| compound | space group | system | theory | result |
|---|---|---|---|---|
| AlBeAgO3 | P3m1, no. 156 | - | r2SCAN meta-GGA | E_f -2.43 eV/atom |
| Li7TaO6 | R3 | - | DD-r²SCANH with spin-orbit coupling | difference between the lowest direct and fundamental band gaps (E_dir − Eg) in DD-r2SCANH 0.22 eV |
| Ti5MgS10 | P-1, no. 2 | - | r2SCAN meta-GGA | mean atoms-in-molecules (AIM) charge on Mg 1.71 e; mean atoms-in-molecules (AIM) charge on Ti 1.81 e; mean atoms-in-molecules (AIM) charge on S -1.08 e |
| Pt3MgY2Ge4 | P-4m2, no. 115 | - | r2SCAN meta-GGA | Y-site Vzz 4.99 ×10²¹ V/m²; asymmetry parameter η of the Y EFG tensor 0.22; Mg-site Vzz -0.30 ×10²¹ V/m²; asymmetry parameter η of the Mg EFG tensor 0.00; magnitude of the Mg quadrupole coupling constant 1.45 MHz; highest NQR transition frequency for Mg 0.436 MHz |
| SnSSe | - | nanosheet | HSE06@PBE | calculated band gap Eg 1.70 eV |
| NbCuSe2 | P63mc, no. 186 | - | r2SCAN meta-GGA | calculated band gap Eg 0.00 eV |
| La2CrN3 | Immm | - | r2SCAN meta-GGA | mean-field critical temperature 1200 K; Weiss temperature 363 K |
| AgNiSrSi2 | F222, no. 22 | - | AM05 | average volume per atom 17.7 Å³ per atom |
| SnAl2GaKP4 | P63mc, no. 186 | - | r²SCAN+rVV10 | D_calc 3.26 g/cm^3; decomposition energy (negative if stable) 43 meV per atom; cohesion energy 3.78 eV/atom |
| BaAl2Si2O8 | P-3 | - | r2SCAN meta-GGA | percent change in lattice parameter a per 1% change in volume 0.24; Δc/c (%) per 1% ΔV/V 0.52 |
| C32H20Co2N2O8 | C2/m | - | r²SCAN+rVV10 | bulk elastic modulus 20 GPa |
| Cd2SiS4 | I-42m | +3% uniaxial strain along [100] | DFT (PBEsol) | static relative permittivity 9.3 |